DFT results

In9GaBi2 (P4/mmm) was studied in r²SCAN, where its cell volume equals 323.8 Å³, its number of formula units Z equals 1 and its volume per atom equals 26.98 Å³. Ga2TeS4 (C2/m) was studied in vdW-DF2, where its volume of the unit cell (Z = 2) equals 377.3 Å³. Within PBEsol, MgCo3O4 (C2/m) (remark: not the ground state) is found to have a unit-cell volume (16 atoms) of 146.5 Å³. Rb2BaZn2S4 (P1) was studied in PET-MAD-S 1.6 (machine-learned potential), where its cell volume V (Z = 2) equals 523.8 Å³ and its volume per atom equals 29.10 Å³.